Simulation summary

At the rev-vdW-DF2 level, K2ThBr6 [P-31m] shows a conventional cell volume of 355.6 Å³ and a number of atoms in the cell of 9.
According to optB88-vdW, YAlO3 [R-3c] has a cell volume V (hexagonal axes, Z = 6) of 307.1 Å³.
According to r2SCAN, LiMgBN2 [I-4m2] has a cell volume of 125.6 Å³ and a number of formula units Z of 2.
According to PET-OMAD-S+D3(BJ) (machine-learned potential), WMoS4 [P-6m2] has a unit cell volume (6 atoms) of 98.42 Å³.
At the PBE level, Cs2AuMnCl6 [P-3m1] shows a unit cell volume of 301.8 Å³ and a number of atoms in the cell of 10.
According to HISS, Mg4GeS5 [I4] has a volume of the conventional unit cell of 361.9 Å³ and a number of formula units Z of 2.
At the r2SCAN level, CuAuBe4 [F-43m] shows a unit cell volume (24 atoms) of 235.4 Å³.
According to r2SCAN, SrHfS3 [Pm-3m] has a conventional cell volume of 121.8 Å³ and a number of formula units Z of 1.
According to PBE, CrCoB2 [Amm2] has a unit-cell volume of 65.09 Å³ and a number of formula units Z of 2.
According to HSE06, Be4SiN4 [Pnnm] has a cell volume (36 atoms) of 267.1 Å³.
According to HSE06, PdTe3Se2 [P2/m] has a unit cell volume of 162.0 Å³ and a number of formula units Z of 1.
According to rev-vdW-DF2, PbGeS2 [Pmc2_1] has a volume of the conventional unit cell (Z = 2) of 191.7 Å³.
At the LDA level, Sb3Ga2PAs4 [Imm2] shows a cell volume V of 525.9 Å³ and a number of formula units Z of 2.
According to PBE, Cs4KF5 [C2/m] has a cell volume of 537.3 Å³ and a number of formula units Z of 2.
At the PBE level, RbAu [P6_3/mmc] shows a volume of the conventional unit cell (Z = 2) of 224.1 Å³.
At the vdW-DF-cx level, La2SbTe [R3m] shows a unit cell volume (hexagonal axes, 12 atoms) of 405.5 Å³.
At the MACE-MPA-0 (machine-learned potential) level, Ti3MoIr4 [R-3m] shows a volume of the conventional unit cell (hexagonal axes) of 365.1 Å³ and a number of formula units Z of 3.
At the r2SCAN level, Pr4MgNi [F-43m] shows a cell volume (96 atoms) of 2835 Å³.
At the PBEsol level, Co2Ir2NiAg [Amm2] shows a cell volume (Z = 2) of 152.1 Å³.
At the r2SCAN level, Li2BaSn2N4 [C2/m] shows a unit cell volume (Z = 2) of 243.9 Å³.
According to MACE-MPA-0 (machine-learned potential), W2AlC [P6_3/mmc] has a conventional cell volume of 105.9 Å³ and a number of atoms in the cell of 8.
According to PBE, Ba2FeNbO6 [P4/mmm] has a unit cell volume (10 atoms) of 138.3 Å³.
According to r2SCAN+D4, SbAs [P6_3mc] has a unit cell volume (4 atoms) of 114.8 Å³.
At the r2SCAN level, In6WO12 [R-3] shows a unit cell volume (hexagonal axes, 57 atoms) of 706.7 Å³.
According to PBE, NbRuH6 [Fm-3m] has a unit cell volume of 347.2 Å³, a number of atoms in the cell of 32 and a volume per atom of 10.85 Å³.
According to rev-vdW-DF2, LuSc2N [R-3m] has a unit cell volume (hexagonal axes) of 223.3 Å³ and a number of atoms in the cell of 12.
According to r2SCAN, Ag2CdS4 [I4_1/a] has a cell volume V of 564.9 Å³ and a number of atoms in the cell of 28.
According to HSEsol, Cr2O3 [R-3c] has a unit cell volume (hexagonal axes) of 281.1 Å³, a number of formula units Z of 6 and a volume per atom of 9.370 Å³.
According to r2SCAN, Th5PSe4 [I4/mmm] has a unit cell volume (20 atoms) of 520.8 Å³.
According to r2SCAN, Mg3TiO5 [C2/c] has a cell volume of 1469 Å³ and a number of atoms in the cell of 144.
According to HSE06, Ba3SrPd4Te4 [C2] has a volume of the conventional unit cell of 693.3 Å³, a number of atoms in the cell of 24 and a volume per atom of 28.89 Å³.
At the PBEsol level, CaRhGeSi2 [I4mm] shows a cell volume V (Z = 2) of 175.7 Å³ and a volume per atom of 17.57 Å³.